Calculated properties

| Formula | Symmetry | Case | Method | Remark | Result |
|---|---|---|---|---|---|
| SrAlO(BO3) | Pccn | at 600 K | r2SCAN | - | cubic forces at classical thermal displacements percent of harmonic 20; four phonon percent of heat carrying phonons scattering 26; tunnelling percent of conductivity 48 |
| CaSn2N2 | R-3m, no. 166 | - | r²SCAN+rVV10 | - | rms displacement along one axis at 298 K (Ca) 0.080 Å; rms displacement along one axis at 298 K (Sn) 0.083 Å; rms displacement along one axis at 298 K (N) 0.085 Å |
| NbFeRhPt | Pmmm, no. 47 | - | r2SCAN | - | states at Fermi level with spin-orbit coupling 0.34 per eV per atom; cohesive energy with spin-orbit coupling 5.82 eV/atom |
| BaCuZn2 | Cmcm | +3% biaxial strain in the (100) plane, other dimensions held | PBEsol | - | energy relative to the unstrained cell 10.71 meV/atom; mean in-plane stress, positive in tension 2.563 GPa |
| In2GaAsP2 | I-4m2, no. 119 | - | PBEsol | - | volume 24.4 Å³/atom |
| RbK2PuF6 | P21/c | - | r²SCAN+U | - | nearest neighbours (Pu–F) 2.27 Å; nearest neighbours (K–F) 2.60 Å; nearest neighbours (Rb–F) 2.68 Å |
| TlCuO | C2/c | - | r²SCAN+U | - | Young's modulus 19 GPa |
| AgTeO4 | C2/c, no. 15 | - | r2SCAN | - | energy above hull 84 meV/atom; cohesive energy 3.39 eV/atom; density 6.38 g/cm³; formation energy with spin-orbit coupling -0.629 eV/atom |
| SrAg2GeSeS3 | P1, no. 1 | - | r²SCAN+SOC | The undoped crystal's own electrons and holes change the coefficient by 10 μV/K or more up to 10¹⁸ per cm³ at 900 K, and the second set's often at heavier doping and lower temperature too. Those values hang on the gap, and on giving electrons and holes the same relaxation time. r2SCAN usually makes a gap too narrow. HSE06 gives these bands a gap of 1.25 eV | undoped Seebeck coefficient with scattering by density of states (600 K) -305 μV/K; undoped Seebeck coefficient with scattering by density of states (900 K) -138 μV/K |
| Co3AuSi6 | R-3m, no. 166 | - | r2SCAN | - | states at Fermi level with spin-orbit coupling 0.39 per eV per atom |
| La15Ni8O32 | Cm, no. 8 | - | r2SCAN | the magnetic order is undecided | net magnetic moment 0.16 μB/atom |
| Ag9In2Ga | P4/mmm, no. 123 | - | r2SCAN | - | electrons per atom (filled shells, Ag 4d) 9.8; band centre from the Fermi level (filled shells, Ag 4d) -5.12 eV; electrons per atom (filled shells, In 5s) 1.4; band centre from the Fermi level (filled shells, In 5s) -6.00 eV; electrons per atom (filled shells, In 5p) 2.5; band centre from the Fermi level (filled shells, In 5p) -3.40 eV |
| ordered W0.5Mo0.5Pt2 | P4/mmm, no. 123 | +2.4% axial strain in the [001] direction | SevenNet-l3i5 (machine-learned potential) | - | lowest optical phonon at the zone centre (negative if imaginary) 38.33 cm⁻¹ |
| Heusler Cu2ZrIn | - | In 3d photoelectron line, reference: indium, in space group 139 | r2SCAN | - | binding energy from the Fermi level 443.95 eV; binding energy shift 0.05 eV; initial state part of the shift -0.05 eV; screening part of the shift 0.10 eV |
| Gd2GeCl2 | P-3m1, no. 164 | - | r²SCAN+rVV10 | - | rms displacement along one axis at 298 K (Gd) 0.090 Å; rms displacement along one axis at 298 K (Ge) 0.086 Å; rms displacement along one axis at 298 K (Cl) 0.111 Å |
| CrGeAsO | Pmc21, no. 26 | - | r2SCAN | - | resistivity times mean free path along worst axis 188 ×10⁻¹⁶ Ω m² |
| Ti5Tc3 | P4/mmm, no. 123 | - | r2SCAN | the magnetic order is undecided | largest atomic moment 0.49 μB; magnetisation 0.21 T; size of the spin polarisation at Fermi level 21 %; lead of parallel spins over the best other order 2 meV per magnetic atom |
| SnSe5 | C2/m, no. 12 | - | r²SCAN+SOC | - | valence spin splitting 0.00 meV; valence spin splitting coefficient α 0.00 eV Å; conduction spin splitting 0.00 meV; conduction spin splitting coefficient α 0.00 eV Å |
| PdPtCuAg | R3m, no. 160 | - | r2SCAN | - | unscreened plasma energy of free electrons 6.50 eV; least unscreened plasma energy over polarisations 5.20 eV; plasmonic quality −ε1/ε2 at 633 nm 0.42; sunlight absorbed by an opaque piece 32 %; daylight through a 10 nm film 25 %; width of hyperbolic range 0.00 eV |
| Cs2K5O2Cl3 | I4/mmm, no. 139 | - | r²SCAN+rVV10 shifted to the HSE06 gap | - | theoretical onset above band gap 0.14 eV; onset of direct absorption at 10 per μm 5.62 eV; direct absorption at 589 nm 0.00 per μm; efficiency of an ideal solar cell 0.5 μm thick by direct absorption 9.1 % |
| thortveitite-type magnesium pyroarsenate | - | valence-band holes | r²SCAN+SOC | - | Seebeck coefficient at 900 K (doping 1e+18 per cm³) 833 μV/K; Seebeck coefficient at 900 K (doping 1e+19 per cm³) 635 μV/K; Seebeck coefficient at 900 K (doping 1e+20 per cm³) 437 μV/K; Seebeck coefficient at 900 K (doping 1e+21 per cm³) 243 μV/K |
| FeRuRhGe | F-43m, no. 216 | - | r2SCAN | - | unscreened plasma energy of free electrons 4.13 eV; lowest plasmon 19.99 eV; sunlight absorbed by an opaque piece 47 %; daylight through a 10 nm film 16 %; mean interband ε2 from 800 to 2500 nm 14 |
| RhGeS | P21 | - | r2SCAN | - | bulk modulus 143 GPa |
| Au5In2Ga | P1, no. 1 | - | r2SCAN | - | volume 19.6 Å³/atom |